First-principles data

## trigallium heptachloride(100) surface (Pna2_1), outermost layer a half-occupied layer of Cl, subsurface Cl
r2SCAN+rVV10 results
computed gap at face: 4.35 eV